Simulation summary

With r²SCAN+rVV10, we obtain for ThH2Cl2 (R-3m) an in-plane electron effective mass m*ab of 1.4 mₑ.